Calculated properties

formula & symmetry & functional & remark & result \\
\hline
MnS & P-3m1 & GGA-PBE & - & total magnetic moment per formula unit 0.00 μB \\
monoclinic S$_{4}$V$_{3}$ & C2/m, #12 & r²SCAN & not the ground state & magnetic moment 1.95 μB per formula unit \\
tetragonal BaO$_{6}$Ru$_{2}$Sr & P4/mmm, #123 & GGA-PBE & - & magnetic moment 3.73 μB/formula unit \\
rhombohedral FeO$_{3}$Y & R3c, #161 & PBEsol+U & - & magnetic moment 0.00 μB per formula unit \\
Pb5Sn4Te10 & R-3m & r²SCAN & - & total spin moment per formula unit 0.00 μB \\
cubic CoO$_{2}$ & Pa$\bar{3}$, #205 & r²SCAN & - & magnetic moment 1.00 μB/formula unit \\
orthorhombic O$_{6}$Si$_{2}$Ti & Pbcn, #60 & HSE & - & net magnetic moment 0.00 μB per formula unit \\
KV4O9 & Pc & r²SCAN+U & the magnetic order is undecided & magnetic moment 1.00 μB/formula unit \\
hexagonal AsBaNa & P$\bar{6}$2m, #189 & GGA-PBE & - & net moment 0.00 μB/formula unit \\
triclinic La$_{2}$O$_{5}$Pt & P$\bar{1}$, #2 & r²SCAN & - & net moment 0.00 μB per formula unit \\
PtAg3 & Pm-3m & r²SCAN & - & net magnetic moment 0.00 μB per formula unit \\
tetragonal BBiMgPd$_{6}$ & P4$_{2}$/mmc, #131 & r²SCAN & - & net moment per formula unit 0.00 μB \\